{"formula": "Ba2HfS4", "sg": "I4/mmm", "xc": "r2SCAN with spin–orbit coupling", "remark": "The undoped crystal's own electrons and holes change the coefficient by 10 μV/K or more up to 10¹⁸ per cm³ at 900 K, and the second set's often at heavier doping and lower temperature too. Those values hang on the gap, and on giving electrons and holes the same relaxation time. r2SCAN usually makes a gap too narrow. HSE06 gives these bands a gap of 1.62 eV", "S (undoped, τ ∝ 1/DOS, 600 K) [uV/K]": -988, "S (undoped, τ ∝ 1/DOS, 900 K) [uV/K]": -674}
{"formula": "CaGe3S4", "sg": "Cmcm", "xc": "HSE06 with spin–orbit coupling", "S (undoped, τ ∝ 1/DOS, 600 K) [uV/K]": 638, "S (undoped, τ ∝ 1/DOS, 900 K) [uV/K]": 509}
{"formula": "SrP₂", "sg": "P2₁/c", "xc": "HSE06 with spin–orbit coupling", "S (undoped, τ ∝ 1/DOS, 900 K) [uV/K]": -532}
{"formula": "Zr2N2S", "sg": "P-3m1", "xc": "HSE06 with spin–orbit coupling", "S (undoped, τ ∝ 1/DOS, 900 K) [uV/K]": 53}
{"formula": "TmMgSn", "sg": "I4/mmm", "xc": "HSE06", "S (undoped, τ ∝ 1/DOS, 300 K) [uV/K]": 6, "S (undoped, τ ∝ 1/DOS, 600 K) [uV/K]": 7, "S (undoped, τ ∝ 1/DOS, 900 K) [uV/K]": 5}
{"formula": "LaAg₃Se₃", "sg": "R3̄", "xc": "HSE06 with spin–orbit coupling", "S (undoped, τ ∝ 1/DOS, 900 K) [uV/K]": -948}
{"formula": "LiGe", "sg": "I4₁/a", "xc": "r2SCAN with spin–orbit coupling", "remark": "The undoped crystal's own electrons and holes change the coefficient by 10 μV/K or more up to 10²⁰ per cm³ at 300 K, up to 10²⁰ at 600 K and up to 10²⁰ at 900 K, and the second set's often at heavier doping and lower temperature too. Those values, of which some even have their sign reversed, hang on the overlap, and on giving electrons and holes the same relaxation time. r2SCAN can close a real gap. HSE06 gives these bands no gap", "S (undoped, τ ∝ 1/DOS, 300 K) [uV/K]": 25, "S (undoped, τ ∝ 1/DOS, 600 K) [uV/K]": 45, "S (undoped, τ ∝ 1/DOS, 900 K) [uV/K]": 47}
{"formula": "TiGeO₄", "sg": "P2₁/c", "xc": "r2SCAN with spin–orbit coupling", "S (undoped, τ ∝ 1/DOS, 900 K) [uV/K]": 127}
{"formula": "Y2C3", "sg": "I-43d", "xc": "r2SCAN with spin–orbit coupling", "remark": "The undoped crystal's own electrons and holes change the coefficient by 10 μV/K or more up to 10²¹ per cm³ at 300 K, up to 10²¹ at 600 K and up to 10²¹ at 900 K, and the second set's often at heavier doping and lower temperature too. Those values, of which some even have their sign reversed, hang on the overlap, and on giving electrons and holes the same relaxation time. r2SCAN can close a real gap. HSE06 gives these bands no gap", "S (undoped, τ ∝ 1/DOS, 300 K) [uV/K]": -36, "S (undoped, τ ∝ 1/DOS, 600 K) [uV/K]": -55, "S (undoped, τ ∝ 1/DOS, 900 K) [uV/K]": -54}
{"formula": "MgBeSn2As4", "sg": "I-4", "xc": "HSE06 with spin–orbit coupling", "S (undoped, τ ∝ 1/DOS, 600 K) [uV/K]": -639, "S (undoped, τ ∝ 1/DOS, 900 K) [uV/K]": -441}
{"formula": "Mg₆Bi₂PN", "sg": "Fm3̄m", "xc": "HSE06 with spin–orbit coupling", "S (undoped, τ ∝ 1/DOS, 300 K) [uV/K]": -857, "S (undoped, τ ∝ 1/DOS, 600 K) [uV/K]": -294, "S (undoped, τ ∝ 1/DOS, 900 K) [uV/K]": -166}
{"formula": "DyAs", "sg": "Fm3̄m", "xc": "r2SCAN with spin–orbit coupling", "remark": "The undoped crystal's own electrons and holes change the coefficient by 10 μV/K or more up to 10²⁰ per cm³ at 300 K, up to 10²¹ at 600 K and up to 10²¹ at 900 K, and the second set's often at heavier doping and lower temperature too. Those values, of which some even have their sign reversed, hang on the overlap, and on giving electrons and holes the same relaxation time. r2SCAN can close a real gap. In the DFT code and without spin-orbit coupling, HSE06 gives these bands no gap", "S (undoped, τ ∝ 1/DOS, 300 K) [uV/K]": -6, "S (undoped, τ ∝ 1/DOS, 600 K) [uV/K]": -11, "S (undoped, τ ∝ 1/DOS, 900 K) [uV/K]": -14}
{"formula": "tetradymite (Bi₂Te₂S)", "xc": "HSE06 with spin–orbit coupling", "S (undoped, τ ∝ 1/DOS, 300 K) [uV/K]": -334, "S (undoped, τ ∝ 1/DOS, 600 K) [uV/K]": -189, "S (undoped, τ ∝ 1/DOS, 900 K) [uV/K]": -137}
{"formula": "MgSb₄Se₇", "sg": "C2/m", "xc": "HSE06 with spin–orbit coupling", "S (undoped, τ ∝ 1/DOS, 300 K) [uV/K]": -620, "S (undoped, τ ∝ 1/DOS, 600 K) [uV/K]": -453, "S (undoped, τ ∝ 1/DOS, 900 K) [uV/K]": -318}
{"formula": "K₂Sn₂S₅", "sg": "C2/c", "xc": "r2SCAN with spin–orbit coupling", "S (undoped, τ ∝ 1/DOS, 900 K) [uV/K]": -914}
{"formula": "IrP₂", "sg": "P2₁/c", "xc": "r2SCAN with spin–orbit coupling", "remark": "The undoped crystal's own electrons and holes change the coefficient by 10 μV/K or more up to 10¹⁹ per cm³ at 900 K, and the second set's often at heavier doping and lower temperature too. Those values hang on the gap, and on giving electrons and holes the same relaxation time. r2SCAN usually makes a gap too narrow. HSE06 gives these bands a gap of 1.17 eV", "S (undoped, τ ∝ 1/DOS, 600 K) [uV/K]": 140, "S (undoped, τ ∝ 1/DOS, 900 K) [uV/K]": 28}
{"formula": "Ga2Se5", "sg": "C2/m", "xc": "HSE06 with spin–orbit coupling", "S (undoped, τ ∝ 1/DOS, 900 K) [uV/K]": -900}
{"formula": "ZnO", "sg": "P63mc", "xc": "r2SCAN with spin–orbit coupling", "remark": "The undoped crystal's own electrons and holes change the coefficient by 10 μV/K or more up to 10¹⁸ per cm³ at 900 K, and the second set's often at heavier doping and lower temperature too. Those values hang on the gap, and on giving electrons and holes the same relaxation time. r2SCAN usually makes a gap too narrow. HSE06 gives these bands a gap of 2.45 eV", "S (undoped, τ ∝ 1/DOS, 900 K) [uV/K]": -620}
{"formula": "pyrite-type PtSb₂", "xc": "HSE06 with spin–orbit coupling", "S (undoped, τ ∝ 1/DOS, 300 K) [uV/K]": 95, "S (undoped, τ ∝ 1/DOS, 600 K) [uV/K]": 24, "S (undoped, τ ∝ 1/DOS, 900 K) [uV/K]": 7}
{"formula": "Sr2Zn2O2TeS", "sg": "P3m1", "xc": "r2SCAN with spin–orbit coupling", "remark": "The undoped crystal's own electrons and holes change the coefficient by 10 μV/K or more up to 10¹⁸ per cm³ at 900 K, and the second set's often at heavier doping and lower temperature too. Those values hang on the gap, and on giving electrons and holes the same relaxation time. r2SCAN usually makes a gap too narrow. HSE06 gives these bands a gap of 1.30 eV", "S (undoped, τ ∝ 1/DOS, 600 K) [uV/K]": -360, "S (undoped, τ ∝ 1/DOS, 900 K) [uV/K]": -238}
{"formula": "Ca₅P₃F", "sg": "P6₃/mcm", "xc": "r2SCAN with spin–orbit coupling", "S (undoped, τ ∝ 1/DOS, 600 K) [uV/K]": 814, "S (undoped, τ ∝ 1/DOS, 900 K) [uV/K]": 535}
{"formula": "LaAsTe", "sg": "Pnma", "xc": "r2SCAN with spin–orbit coupling", "remark": "The undoped crystal's own electrons and holes change the coefficient by 10 μV/K or more up to 10¹⁸ per cm³ at 300 K, up to 10¹⁹ at 600 K and up to 10²⁰ at 900 K, and the second set's often at heavier doping and lower temperature too. Those values hang on the gap, and on giving electrons and holes the same relaxation time. r2SCAN usually makes a gap too narrow. HSE06 gives these bands a gap of 0.39 eV", "S (undoped, τ ∝ 1/DOS, 300 K) [uV/K]": -305, "S (undoped, τ ∝ 1/DOS, 600 K) [uV/K]": -155, "S (undoped, τ ∝ 1/DOS, 900 K) [uV/K]": -89}
{"formula": "W₂MoTe₄Se₂", "sg": "P3m1", "xc": "HSE06 with spin–orbit coupling", "S (undoped, τ ∝ 1/DOS, 300 K) [uV/K]": -193, "S (undoped, τ ∝ 1/DOS, 600 K) [uV/K]": -85, "S (undoped, τ ∝ 1/DOS, 900 K) [uV/K]": -91}
{"formula": "InGa₃N₄", "sg": "P3m1", "xc": "r2SCAN with spin–orbit coupling", "remark": "The undoped crystal's own electrons and holes change the coefficient by 10 μV/K or more up to 10¹⁸ per cm³ at 900 K, and the second set's often at heavier doping and lower temperature too. Those values hang on the gap, and on giving electrons and holes the same relaxation time. r2SCAN usually makes a gap too narrow. HSE06 gives these bands a gap of 1.85 eV", "S (undoped, τ ∝ 1/DOS, 600 K) [uV/K]": -853, "S (undoped, τ ∝ 1/DOS, 900 K) [uV/K]": -559}
{"formula": "BiRhSe", "sg": "P2₁3", "xc": "r2SCAN with spin–orbit coupling", "remark": "The undoped crystal's own electrons and holes change the coefficient by 10 μV/K or more up to 10¹⁸ per cm³ at 300 K, up to 10¹⁹ at 600 K and up to 10²⁰ at 900 K, and the second set's often at heavier doping and lower temperature too. Those values hang on the gap, and on giving electrons and holes the same relaxation time. r2SCAN usually makes a gap too narrow. HSE06 gives these bands a gap of 0.54 eV", "S (undoped, τ ∝ 1/DOS, 300 K) [uV/K]": 455, "S (undoped, τ ∝ 1/DOS, 600 K) [uV/K]": 234, "S (undoped, τ ∝ 1/DOS, 900 K) [uV/K]": 141}
{"formula": "Pt₃Ga₇", "sg": "Im3̄m", "xc": "r2SCAN with spin–orbit coupling", "remark": "The undoped crystal's own electrons and holes change the coefficient by 10 μV/K or more up to 10²¹ per cm³ at 300 K, up to 10²¹ at 600 K and up to 10²¹ at 900 K, and the second set's often at heavier doping and lower temperature too. Those values, of which some even have their sign reversed, hang on the overlap, and on giving electrons and holes the same relaxation time. HSE06 gives these bands no gap", "S (undoped, τ ∝ 1/DOS, 300 K) [uV/K]": -10, "S (undoped, τ ∝ 1/DOS, 600 K) [uV/K]": -18, "S (undoped, τ ∝ 1/DOS, 900 K) [uV/K]": -24}
{"formula": "LuHCl", "sg": "R-3m", "xc": "r2SCAN with spin–orbit coupling", "remark": "The undoped crystal's own electrons and holes change the coefficient by 10 μV/K or more up to 10²⁰ per cm³ at 300 K, up to 10²⁰ at 600 K and up to 10²⁰ at 900 K, and the second set's often at heavier doping and lower temperature too. Those values, of which some even have their sign reversed, hang on the overlap, and on giving electrons and holes the same relaxation time. r2SCAN can close a real gap. HSE06 gives these bands no gap", "S (undoped, τ ∝ 1/DOS, 300 K) [uV/K]": 46, "S (undoped, τ ∝ 1/DOS, 600 K) [uV/K]": 90, "S (undoped, τ ∝ 1/DOS, 900 K) [uV/K]": 89}
{"formula": "Rb2PtC2", "sg": "P-3m1", "xc": "r2SCAN with spin–orbit coupling", "remark": "The undoped crystal's own electrons and holes change the coefficient by 10 μV/K or more up to 10¹⁹ per cm³ at 900 K, and the second set's often at heavier doping and lower temperature too. Those values hang on the gap, and on giving electrons and holes the same relaxation time. r2SCAN usually makes a gap too narrow. HSE06 gives these bands a gap of 1.49 eV", "S (undoped, τ ∝ 1/DOS, 600 K) [uV/K]": -570, "S (undoped, τ ∝ 1/DOS, 900 K) [uV/K]": -300}
{"formula": "MgHgTe₂", "sg": "P4̄m2", "xc": "r2SCAN with spin–orbit coupling", "remark": "The undoped crystal's own electrons and holes change the coefficient by 10 μV/K or more up to 10¹⁸ per cm³ at 900 K, and the second set's often at heavier doping and lower temperature too. Those values hang on the gap, and on giving electrons and holes the same relaxation time. r2SCAN usually makes a gap too narrow. HSE06 gives these bands a gap of 1.13 eV", "S (undoped, τ ∝ 1/DOS, 600 K) [uV/K]": -682, "S (undoped, τ ∝ 1/DOS, 900 K) [uV/K]": -450}
{"formula": "Cd₅TeSe₄", "sg": "P3m1", "xc": "HSE06 with spin–orbit coupling", "S (undoped, τ ∝ 1/DOS, 300 K) [uV/K]": -893, "S (undoped, τ ∝ 1/DOS, 600 K) [uV/K]": -474, "S (undoped, τ ∝ 1/DOS, 900 K) [uV/K]": -335}
{"formula": "MgCd₇Te₈", "sg": "F4̄3m", "xc": "HSE06 with spin–orbit coupling", "S (undoped, τ ∝ 1/DOS, 900 K) [uV/K]": -820}
{"formula": "HgZn₃S₄", "sg": "P4̄3m", "xc": "r2SCAN with spin–orbit coupling", "S (undoped, τ ∝ 1/DOS, 900 K) [uV/K]": -932}